r2SCAN+rVV10 gives RbKSbF5 (space group Cmcm) a shear modulus G of 15.7 GPa, a modulus of elasticity of 39.9 GPa, a ν of 0.27, a mass per unit volume of 4.17 g/cm^3, an incompressibility K of 27.3 GPa and an elastic anisotropy (universal index) of 0.82.
r²SCAN predicts that Fe2Pd9In (space group P4/mmm) has a shear modulus G of 59.8 GPa, a modulus of elasticity of 161 GPa, a ν of 0.35, a mass per unit volume of 11 g/cm^3, an incompressibility K of 176 GPa and an elastic anisotropy (universal index) of 0.89.
r2SCAN+rVV10 predicts that La7Te8 (space group Fm-3m) has a shear modulus G of 27 GPa and a modulus of elasticity of 68 GPa.
r2SCAN+U+rVV10 predicts that Ni2Te3O8 (space group C2/c) has a shear modulus G of 41 GPa and a modulus of elasticity of 101 GPa.
r²SCAN gives Cu2InSe3 (space group Cc) a shear modulus G of 20.4 GPa, a modulus of elasticity of 55.5 GPa, a ν of 0.36, a mass per unit volume of 5.77 g/cm^3, an incompressibility K of 65.8 GPa and an elastic anisotropy (universal index) of 1.1.
r²SCAN predicts that Sc2CoPdGa4 (space group Amm2) has a shear modulus G of 51.4 GPa, a modulus of elasticity of 134 GPa, a ν of 0.30, a mass per unit volume of 6.88 g/cm^3, an incompressibility K of 113 GPa and an elastic anisotropy (universal index) of 1.2.
r2SCAN+U predicts that Fe2O3 (space group C2/m) has a shear modulus G of 66 GPa and a modulus of elasticity of 175 GPa. As measured, Fe2O3 (R-3c) has a shear modulus of 91 GPa. As measured, Fe2O3 (hematite, R-3c) has a Young's modulus of 200 GPa (approximate).
r2SCAN+U gives Sc9W4O26 (space group C2/m) a shear modulus G of 75 GPa and a modulus of elasticity of 197 GPa.